DFT results

[r2SCAN meta-GGA] WScN3 (R3c), Mg_i: binding energy for single-Mg insertion = -0.47 eV, single-Mg insertion potential = -0.24 V, ΔV_rel(Mg_i) = 14.3 Å3, total magnetic moment of the cell with one extra Mg atom relative to the pristine cell = 0.00 Bohr magnetons